Experiment gives SZn (phase not stated) a refractive index of 2.4 (at 532 nm). Experiment gives SZn (wurtzite, P63mc) a size of the birefringence of 0.02. Experiment gives SZn (zincblende, F-43m) an electronic permittivity of 5.14. Calculations on 18R-SZn with PBEsol yield a lowest optical phonon at the zone centre (negative if imaginary) of 42.23 cm⁻¹, a mean electronic relative permittivity of 6.074, a long-wavelength refractive index (mean over directions) of 2.465 and a birefringence (extraordinary less ordinary index) of 0.008.
With r2SCAN, we obtain for Ga2MgS3Se (P1) (with the lattice vectors of CdGa2S3Se) a lowest optical phonon at the zone centre (negative if imaginary) of 98.41 cm⁻¹, a mean electronic relative permittivity of 5.006 and a long-wavelength refractive index (mean over directions) of 2.237.